Simulation summary

At the r2SCAN, with independent particles level, Gd4AsSe3 (space group R-3m) (gap: HSE06, wavelength: 365, period: 100, width: 30, height: 150) shows a thin-film refractive index (n) at λ = 365 nm of 2.42 and an optical constant k of the film at 365 nm of 0.86.